First-principles data

[r²SCAN+rVV10] monoclinic LaScC₂ (space group P2₁/m, No. 11): cell volume V = 314.6 Å³, number of atoms in the cell = 16
[r²SCAN+U] 2H-barium cobaltate (space group P6₃/mmc, No. 194): cell volume V (Z = 2) = 132.4 Å³
[r²SCAN+D3(BJ)] rhombohedral BaGa₂H₆ (space group R3m, No. 160): cell volume V (hexagonal axes) = 431.8 Å³, number of formula units Z = 3, volume per atom = 15.99 Å³
[rigid-ion Morse (force field)] orthorhombic zirconium oxide (space group Pca2₁, No. 29): cell volume V = 137.0 Å³, number of formula units Z = 4
[PET-MAD-S 1.6 (machine-learned potential)] tetragonal Ta₈Hg (space group I4/mmm, No. 139): cell volume V (18 atoms) = 327.8 Å³
[PET-OMat-S (machine-learned potential)] orthorhombic Pt₂Ni₃IrAl₆ (space group Amm2, No. 38): cell volume V (Z = 2) = 317.7 Å³
[r²SCAN+rVV10] orthorhombic TiCrTa₂O₈ (space group Imm2, No. 44): cell volume V = 264.0 Å³, number of atoms in the cell = 24, volume per atom = 11.00 Å³
[DFT (r2SCAN)] tetragonal Sc₂Ru₃Ni₃C₂ (space group P-4m2, No. 115): cell volume V = 123.7 Å³, number of formula units Z = 1